Simulation summary

Crystal & Symmetry & Functional & Layer strain when freed [%] & Layer spacing in the crystal [Å] & Shortest contact between layers [Å] \\
\hline
TaWS4 & Pm & r²SCAN+rVV10 & 0.0 & 6.09 & 3.52 \\